DFT results

formula; symmetry; theory; volume of the conventional unit cell [Å³]; number of formula units Z
HfZrIBr3Cl2; #1; r²SCAN+D3(BJ); 249.4; 1